{"compound": "LaNiBN", "space_group": "P4/nmm", "system": "dilute Cu solute", "method": "DFT-r2SCAN", "remark": "it replaces Ni", "heat of solution at saturation [eV]": 0.61, "change of volume [Å³ per solute atom]": 2.4}
{"compound": "cubic NbTi3N4", "space_group": "Pm-3m", "system": "copper dissolved at low concentration", "method": "DFT-r2SCAN", "remark": "it replaces Nb", "heat of solution at saturation [eV]": 1.20, "change of volume [Å³ per solute atom]": -1.9}
{"compound": "C40 TaSi2", "system": "germanium dissolved at low concentration", "method": "DFT-r2SCAN", "remark": "it replaces Si", "heat of solution at saturation [eV]": 0.29, "change of volume [Å³ per solute atom]": 2.3}
{"compound": "Ce2PtIn8", "space_group": "P4/mmm", "system": "dilute Au solute", "method": "DFT-r2SCAN", "remark": "it replaces Pt", "heat of solution at saturation [eV]": 0.11, "change of volume [Å³ per solute atom]": 6.6}
{"compound": "tetragonal CuZrSiP", "space_group": "P4/nmm", "system": "bismuth dissolved at low concentration", "method": "DFT-r2SCAN", "remark": "it replaces Si", "heat of solution at saturation [eV]": 2.18, "change of volume [Å³ per solute atom]": 13.3}
{"compound": "monoclinic PdNiSi2", "space_group": "P2_1/m", "system": "gallium dissolved at low concentration", "method": "DFT-r2SCAN", "remark": "it replaces Si", "heat of solution at saturation [eV]": 0.11, "change of volume [Å³ per solute atom]": 1.6}
{"compound": "merenskyite (PdTe2)", "system": "aluminum dissolved at low concentration", "method": "r2SCAN+rVV10", "remark": "it replaces Pd", "heat of solution at saturation [eV]": 0.27, "change of volume [Å³ per solute atom]": 2.1}
{"compound": "Ti4C3N", "space_group": "Pm-3m", "system": "dilute Al solute", "method": "DFT-r2SCAN", "remark": "it replaces Ti", "heat of solution at saturation [eV]": 1.70, "change of volume [Å³ per solute atom]": -1.1}